Simulation summary

Compound; Space group; Method; Result
AuInTe; P3m1, no. 156; r2SCAN+rVV10; "Bader partial charge averaged over Au sites -0.54 e; Bader partial charge averaged over In sites 0.81 e; Bader partial charge averaged over Te sites -0.27 e"
BaSrSn; Pnma, no. 62; r²SCAN; "elastic constant C44 18.0 GPa; elastic constant C55 15.3 GPa; elastic constant C66 21.3 GPa"
Ti2MnCo; Fm-3m; r²SCAN; "shear modulus 97.6 GPa; Young's modulus of elasticity 249 GPa; Poisson's ratio (μ) 0.28; volumetric mass density 6.75 g/cm3; K 186 GPa; universal anisotropic index 0.32"
Na4NiI6F; Cm, no. 8; HSE06; "largest sphere-integrated Ni moment magnitude 1.56 μB; largest sphere-integrated I moment magnitude 0.26 μB"